Computed values

compound  space group  system  functional  remark  result
orthorhombic Ba11InAs9  Iba2  -  r2SCAN+rVV10  -  distance to the next valence band 0.12 eV
amorphous Ti53Al47 oxide  -  -  r2SCAN+rVV10  a learned potential made the glass; this method failed its lab check; its conductivities tend to be low  Allen-Feldman thermal conductivity (100 K) 0.539 W/(m K); Allen-Feldman thermal conductivity (150 K) 0.826 W/(m K); Allen-Feldman thermal conductivity (200 K) 1.04 W/(m K); Allen-Feldman thermal conductivity (250 K) 1.20 W/(m K); Allen-Feldman thermal conductivity (400 K) 1.46 W/(m K); Allen-Feldman thermal conductivity (500 K) 1.55 W/(m K)
hexagonal HoFe3Zn2  P6/mmm  -  PBEsol  -  formation energy -0.05 eV/atom
CaTi4O8  C2/m  -  r2SCAN+U  -  elastic constant (C46) -0.8 GPa
tetragonal SrScSb  P4/nmm  neutral Sc_Sb, 24-atom cell, from the pure elements  SevenNet-l3i5 (machine-learned potential)  -  formation energy 3.70 eV
rhombohedral CeBiSe2F2  R-3m  -  r2SCAN  -  formation energy -2.42 eV/atom
amorphous Si73Al27 oxynitride with 19% N  -  -  a learned potential  -  density 2.535 g/cm³; number density 75.880 atoms/nm³; mean coordination of the cations 4.043
tetragonal dimanganese phosphide (Mn2P)  I4/mcm  +3.6% shear strain between [001] and [110]  PET-OMAD-S (machine-learned potential)  -  energy relative to the unstrained cell 5.102 meV/atom; shear stress 4.436 GPa
tetragonal BaSrMg2Si2  P4mm  P_Si (site 2 of 2), 1 in 16  MACE-MPA-0 (machine-learned potential)  -  substitution energy -1.31 eV
C38-type manganese aluminum germanide  -  +2% biaxial strain in the (110) plane  MACE-MPA-0 (machine-learned potential)  -  lowest optical phonon at the zone centre (negative if imaginary) 116.3 cm⁻¹
orthorhombic NbV2B4(015)  Immm  -  r2SCAN  -  surface energy 3.13 J/m2
monoclinic BaSr3Zr4O12(010)  Pm  BaSrO2-terminated, with O beneath, from the bulk band edges  r2SCAN  -  surface ionization energy 4.07 eV
monoclinic SrCa4O5  C2/m  -  r2SCAN  -  highest phonon frequency 553 cm-1; highest longitudinal phonon frequency at gamma 553 cm-1; mean phonon frequency 277 cm-1; Debye temperature of the mean phonon frequency 531 K; widest phonon gap 0 cm-1; zero point energy 51.5 meV/atom
monoclinic K2Cr(CO3)(PO4)  P2_1/m  -  r2SCAN + SOC  -  orbital moments (spins along [1 0 0.07], Cr) -0.029 μB; orbital moments (spins along b, Cr) -0.026 μB
a-B48C37H15 (ρ = 2.484 g/cm³)  -  -  r2SCAN+rVV10  a learned potential made the glass; the glass is under strong stress  pressure 10.8 GPa
ScPtSn  P-62c  -  r2SCAN  -  interband ε2 (0.5 eV) 26; interband ε2 (0.75 eV) 13; interband ε2 (1 eV) 22; interband ε2 (1.25 eV) 29; interband ε2 (1.5 eV) 23; interband ε2 (2 eV) 22
rhombohedral thallium magnesium trifluoride (TlMgF3)  R-3m  -  HSE06  -  calculated least direct gap 5.87 eV
orthorhombic CaB2Se4  Cccm  -  PBEsol  -  calculated smallest direct gap 1.374 eV
cubic WCr2  Fd-3m  -  r2SCAN  -  lattice constant a 6.754 Å; density 12.41 g/cm³; mean distance to the nearest neighbour 2.525 Å; mean distance from W to its 16 nearest neighbours 2.831 Å
YbPd(111) deposited on rhombohedral Al2O3(0001)  -  -  r2SCAN+rVV10  -  shortest distance across 2.40 Å; interface dipole -0.48 eV
ZrCl2(0001)/NdS2(100) junction  -  -  r2SCAN+rVV10 with HSE06 band edges  4f levels left out  valence offset (film less substrate) 1.06 eV; conduction offset (film less substrate) 1.41 eV
rhombohedral Sr2Pd3O8  R-3m  conduction-band electrons  r2SCAN + SOC  The undoped crystal's own electrons and holes change the coefficient by 10 μV/K or more up to 10¹⁸ per cm³ at 600 K and up to 10¹⁹ at 900 K, and the second set's often at heavier doping and lower temperature too. Those values hang on the gap, and on giving electrons and holes the same relaxation time. r2SCAN usually makes a gap too narrow. HSE06 gives these bands a gap of 2.35 eV  Seebeck coefficient at 300 K (doping 1e+18 per cm³) -721 μV/K; Seebeck coefficient at 300 K (doping 1e+19 per cm³) -523 μV/K; Seebeck coefficient at 300 K (doping 1e+20 per cm³) -324 μV/K; Seebeck coefficient at 300 K (doping 1e+21 per cm³) -127 μV/K
cubic PdSi2  Fm-3m  -  PBEsol  -  formation energy -0.29 eV/atom
hexagonal LiBaAs  P6_3/mmc  -  PBEsol  doubtful  static dielectric constant 30.4
CoNiSi4  P4/mmm  Si migration by the interstitial mechanism, path: the easiest that leads in all three directions  r2SCAN on a learned potential's paths  -  migration barrier in all three directions 1.43 eV
rhombohedral Mn6Fe7  R-3m  -  PBEsol+DMFT at 600 K with a fixed double counting  -  magnetic ions' share of the states at the poorer edge of the gap by DMFT, taken as 0 if there is no gap or a wide band sets it 0.00 %
tetragonal Hf2Fe2In  P4/mbm  -  MACE-MPA-0 (machine-learned potential)  -  formation energy -0.19 eV/atom
ilmenite-type ZnGeO3  R-3  Sb on Ge's site  DD-RSH-CAM  further charges may be stable  transition level above valence band (+1/0) 5.82 eV; transition level below conduction band (+1/0) 0.02 eV
orthorhombic Ni8GaAs2  Immm  -  r2SCAN  -  field gradient Vzz (Ga) -1.29 ×10²¹ V/m²; field gradient's asymmetry (Ga) 0.25; quadrupole coupling size (Ga) 5.34 MHz; highest NQR line (Ga) 2.70 MHz; field gradient Vzz (As) -1.80 ×10²¹ V/m²; field gradient's asymmetry (As) 0.62
orthorhombic Ta3TiC4  Pmmm  -  SOGGA  -  volume 10.7 Å³/atom
trigonal Sc2ZrCo3  P-3m1  -  r2SCAN  -  mean Bader charge (Sc) 1.45 e; mean Bader charge (Zr) 1.32 e; mean Bader charge (Co) -1.41 e
monoclinic CuMoO3F2  P2_1/m  -  r2SCAN and HSE06  -  electronic permittivity 3.79; ionic permittivity 22.0; refractive index 1.95; birefringence 0.311; reflectance below the gap 0.103; electronic polarisability 10.2 Å³ per formula unit